DFT results

GaIr2BaAs (I4mm) / DFT (r2SCAN) / colour CIELAB (L*) 71 / colour CIELAB (a*) 2 / colour CIELAB (b*) 1 / colour CIELAB (C*) 2
CaAgBi2 (P4/mmm) / r²SCAN+rVV10 / colour CIELAB (L*) 84 / colour CIELAB (a*) 3 / colour CIELAB (b*) 8 / colour CIELAB (C*) 9
GaRu5Zr2Si2 (P4/mbm) / DFT (r2SCAN) / colour CIELAB (L*) 76 / colour CIELAB (a*) 2 / colour CIELAB (b*) 0.00 / colour CIELAB (C*) 2
Al7Au2Ba3 (R-3m) / DFT (r2SCAN) / colour CIELAB (L*) 81 / colour CIELAB (a*) 1 / colour CIELAB (b*) 1 / colour CIELAB (C*) 1
GaAgCaSr (F-43m) / DFT (r2SCAN) / colour CIELAB (L*) 74 / colour CIELAB (a*) -4 / colour CIELAB (b*) -6 / colour CIELAB (C*) 7
Ga4NiBa (Pmma) / DFT (r2SCAN) / colour CIELAB (L*) 80 / colour CIELAB (a*) -1 / colour CIELAB (b*) -1 / colour CIELAB (C*) 1
Zn5Au4La2 (Fmmm) / DFT (r2SCAN) / colour CIELAB (L*) 79 / colour CIELAB (a*) -1 / colour CIELAB (b*) 4 / colour CIELAB (C*) 4
CoFeCrSi (F-43m) / DFT (r2SCAN) / colour CIELAB (L*) 76 / colour CIELAB (a*) 3 / colour CIELAB (b*) -6 / colour CIELAB (C*) 7
Pt4YLa2Ge3 (P-4m2) / DFT (r2SCAN) / colour CIELAB (L*) 71 / colour CIELAB (a*) 1 / colour CIELAB (b*) -5 / colour CIELAB (C*) 5
InZnTi2 (I4/mmm) / DFT (r2SCAN) / colour CIELAB (L*) 76 / colour CIELAB (a*) -1 / colour CIELAB (b*) 1 / colour CIELAB (C*) 1
RhAcPO (P4/nmm) / DFT (r2SCAN) / colour CIELAB (L*) 67 / colour CIELAB (a*) -8 / colour CIELAB (b*) 7 / colour CIELAB (C*) 11
Ag5TeO6 (C2/m) / DFT (r2SCAN) / colour CIELAB (L*) 48 / colour CIELAB (a*) -2 / colour CIELAB (b*) 0.00 / colour CIELAB (C*) 2